Computed values

At the r2SCAN+rVV10 level, ordered GeSe0.75S0.25 (P-1) shows a bulk modulus of 29 GPa.
At the r2SCAN+rVV10 level, Ba2IrSbN (P4/mmm) shows a bulk modulus of 67 GPa.
According to DFT (r2SCAN), Sc6Sn2CO (Fm-3m) has a bulk modulus of 106 GPa.
At the r2SCAN+U level, MgFeTi(PO4)3 (R3c) shows a bulk modulus of 138 GPa.
According to DFT (r2SCAN), TaMoN (P4/nmm) has a bulk modulus of 323 GPa.
According to PET-MAD-S 1.6 (machine-learned potential), Nb4Ru (I4/m) has a bulk modulus of 143 GPa.
At the DFT (r2SCAN) level, LuCoC (P42/mmc) shows a bulk modulus of 145 GPa.
At the DFT (r2SCAN) level, NiHg (Pm-3m) shows a bulk modulus of 142 GPa.
According to DFT (r2SCAN), TaBeGa (Imma) has a bulk modulus of 182 GPa.
At the DFT (r2SCAN) level, K2Pd3Se4 (Fmmm) shows a bulk modulus of 23 GPa.
At the DFT (r2SCAN) level, Ba3V4O13 (C2/c) shows a bulk modulus of 45 GPa.
At the DFT (PBEsol) level, Mg2Nb2Ag5In (P4mm) shows a bulk modulus of 102 GPa.